formula  space group  system  method  remark  result
orthorhombic PbNi(SeO$_3$)$_2$  Cmc2$_1$, no. 36  at a temperature of 300 K  r2SCAN+U  -  frequency ω at which the normalized cumulative κ$_L$ of 100 nm grains reaches 50% 51 cm^-1; frequency ω at which the normalized cumulative κ$_L$ of 100 nm grains reaches 90% 274 cm^-1
monoclinic BaSr$_5$Te$_6$  C2/m, no. 12  at a temperature of 600 K  r2SCAN+rVV10  -  frequency ω at which the normalized cumulative κ$_L$ of 100 nm grains reaches 50% 55 cm^-1; frequency ω at which the normalized cumulative κ$_L$ of 100 nm grains reaches 90% 88 cm^-1
orthorhombic TmFeO$_3$  Pnma, no. 62  at a temperature of 600 K  r2SCAN+U  -  frequency ω at which the normalized cumulative κ$_L$ of 100 nm grains reaches 50% 76 cm^-1; frequency ω at which the normalized cumulative κ$_L$ of 100 nm grains reaches 90% 354 cm^-1
triclinic Nd$_2$Cu(SO$_4$)$_2$(TeO$_3$)$_2$  P-1, no. 2  at a temperature of 300 K  r2SCAN  -  frequency ω at which the normalized cumulative κ$_L$ of 100 nm grains reaches 50% 48 cm^-1
La2CrSbO7  Imma  at 300 K  r2SCAN+U  -  frequency ω at which the normalized cumulative κ$_L$ of 100 nm grains reaches 50% 74 cm^-1; frequency ω at which the normalized cumulative κ$_L$ of 100 nm grains reaches 90% 241 cm^-1
trigonal Ba$_2$CaSe$_3$  P-3m1, no. 164  at a temperature of 600 K  r2SCAN+rVV10  -  frequency ω at which the normalized cumulative κ$_L$ of 100 nm grains reaches 50% 58 cm^-1; frequency ω at which the normalized cumulative κ$_L$ of 100 nm grains reaches 90% 109 cm^-1
monoclinic Bi$_2$MgPdO$_6$  P2$_1$/c, no. 14  at a temperature of 600 K  r2SCAN  -  frequency ω at which the normalized cumulative κ$_L$ of 100 nm grains reaches 50% 47 cm^-1; frequency ω at which the normalized cumulative κ$_L$ of 100 nm grains reaches 90% 237 cm^-1
monoclinic Rb$_2$PbTh$_2$Te$_6$  C2/m, no. 12  at a temperature of 300 K  r2SCAN+rVV10  -  frequency ω at which the normalized cumulative κ$_L$ of 100 nm grains reaches 50% 28 cm^-1; frequency ω at which the normalized cumulative κ$_L$ of 100 nm grains reaches 90% 67 cm^-1
tetragonal ZnBeSe$_2$  P-4m2, no. 115  at a temperature of 600 K  r2SCAN  -  frequency ω at which the normalized cumulative κ$_L$ of 100 nm grains reaches 50% 78 cm^-1; frequency ω at which the normalized cumulative κ$_L$ of 100 nm grains reaches 90% 156 cm^-1
tetragonal Ni$_2$PdF$_6$  P4$_2$/mnm, no. 136  at a temperature of 300 K  r2SCAN+U  -  frequency ω at which the normalized cumulative κ$_L$ of 100 nm grains reaches 50% 86 cm^-1; frequency ω at which the normalized cumulative κ$_L$ of 100 nm grains reaches 90% 187 cm^-1
TiO$_2$(B)  C2/m, no. 12  at a temperature of 600 K  r2SCAN  -  frequency ω at which the normalized cumulative κ$_L$ of 100 nm grains reaches 50% 99 cm^-1; frequency ω at which the normalized cumulative κ$_L$ of 100 nm grains reaches 90% 423 cm^-1
monoclinic GaCrO$_3$  C2/c, no. 15  at a temperature of 600 K  r2SCAN+U  -  frequency ω at which the normalized cumulative κ$_L$ of 100 nm grains reaches 50% 98 cm^-1; frequency ω at which the normalized cumulative κ$_L$ of 100 nm grains reaches 90% 269 cm^-1
trigonal SrZnNiF$_6$  P-31c, no. 163  at a temperature of 300 K  r2SCAN+U  -  frequency ω at which the normalized cumulative κ$_L$ of 100 nm grains reaches 50% 59 cm^-1; frequency ω at which the normalized cumulative κ$_L$ of 100 nm grains reaches 90% 148 cm^-1
cubic Fe$_2$Pt$_2$O$_7$  Fd-3m, no. 227  at a temperature of 300 K  r2SCAN+U  -  frequency ω at which the normalized cumulative κ$_L$ of 100 nm grains reaches 50% 77 cm^-1; frequency ω at which the normalized cumulative κ$_L$ of 100 nm grains reaches 90% 214 cm^-1
tetragonal CaSnO$_2$S  P4mm, no. 99  at a temperature of 600 K  r2SCAN  -  frequency ω at which the normalized cumulative κ$_L$ of 100 nm grains reaches 50% 98 cm^-1; frequency ω at which the normalized cumulative κ$_L$ of 100 nm grains reaches 90% 346 cm^-1
CsO2Sm  P63/mmc, no. 194  T/K = 300  r2SCAN  -  frequency ω at which the normalized cumulative κ$_L$ of 100 nm grains reaches 50% 81 cm^-1; frequency ω at which the normalized cumulative κ$_L$ of 100 nm grains reaches 90% 162 cm^-1
Zn3(BO3)(PO4)  Cm  at 600 K  r2SCAN  -  frequency ω at which the normalized cumulative κ$_L$ of 100 nm grains reaches 50% 59 cm^-1; frequency ω at which the normalized cumulative κ$_L$ of 100 nm grains reaches 90% 282 cm^-1
La3CuO6  P2/m  at 300 K  r2SCAN  -  frequency ω at which the normalized cumulative κ$_L$ of 100 nm grains reaches 50% 83 cm^-1; frequency ω at which the normalized cumulative κ$_L$ of 100 nm grains reaches 90% 330 cm^-1
NaCrSi2O6  C2/c  at 300 K  r2SCAN+U  -  frequency ω at which the normalized cumulative κ$_L$ of 100 nm grains reaches 50% 119 cm^-1; frequency ω at which the normalized cumulative κ$_L$ of 100 nm grains reaches 90% 349 cm^-1
orthorhombic Cs$_2$LiLa(BO$_3$)$_2$  Pbcm, no. 57  at a temperature of 300 K  r2SCAN  -  frequency ω at which the normalized cumulative κ$_L$ of 100 nm grains reaches 50% 48 cm^-1; frequency ω at which the normalized cumulative κ$_L$ of 100 nm grains reaches 90% 287 cm^-1
FeN  F-43m  at 300 K  r2SCAN  These force constants put the top of the spectrum at 581 cm⁻¹, where frozen waves give 616, so the fit is doubtful  frequency ω at which the normalized cumulative κ$_L$ of 100 nm grains reaches 50% 141 cm^-1; frequency ω at which the normalized cumulative κ$_L$ of 100 nm grains reaches 90% 214 cm^-1
Sc2TiVO6  R3  at 600 K  r2SCAN+U  -  frequency ω at which the normalized cumulative κ$_L$ of 100 nm grains reaches 50% 108 cm^-1; frequency ω at which the normalized cumulative κ$_L$ of 100 nm grains reaches 90% 246 cm^-1
Ba3CoSb2O9  P-3m1  at 600 K  r2SCAN+U  -  frequency ω at which the normalized cumulative κ$_L$ of 100 nm grains reaches 50% 74 cm^-1; frequency ω at which the normalized cumulative κ$_L$ of 100 nm grains reaches 90% 309 cm^-1
hexagonal Ca$_6$CoN$_5$  P6$_3$/mcm, no. 193  at a temperature of 300 K  r2SCAN  -  frequency ω at which the normalized cumulative κ$_L$ of 100 nm grains reaches 50% 98 cm^-1; frequency ω at which the normalized cumulative κ$_L$ of 100 nm grains reaches 90% 226 cm^-1